LuAlO3 perovskite was studied in r2SCAN, with faces that a learned potential relaxed and DFT didn't, where its E_form of a 5 nm particle from MLFF-relaxed slabs not re-relaxed in DFT equals -3.454 eV per atom.
Within r2SCAN+rVV10, with faces that a learned potential relaxed and DFT didn't, monoclinic Sr2Zn2As3 (C2/m) is found to have an E_form of a 5 nm particle from MLFF-relaxed slabs not re-relaxed in DFT of -0.816 eV per atom.